Calculated properties

Formula; Symmetry; Case; Theory; Result
Pd5AuAs; P4/mmm; neutral Au monovacancy (V_Au), simulation box of 28 atoms; r2SCAN; "mean outward relaxation of the nearest neighbours around the defect -0.030 Å; greatest distance moved by any host atom 0.056 Å"
Rb4K2Fe2O5; C2/m; -; r2SCAN+U; "shear elastic modulus 13.7 GPa; modulus of elasticity in tension 36.5 GPa; Poisson ratio (ν) 0.33; mass density 3.65 g cm⁻³; K 35.7 GPa; universal anisotropy index A^U 1.6"
Ba2LaRhO6; Fm-3m; -; r2SCAN; "Pugh's ratio B/G 2.76; longitudinal sound velocity 5.52 km s⁻¹; vt 2.73 km s⁻¹; average elastic wave velocity vm 3.06 km s⁻¹; Debye temperature 364 K; amorphous limit of the lattice thermal conductivity 0.98 W/m-K"
BaCaAlAu2; I-4m2; -; HSE12s; computed Eg 0.00 eV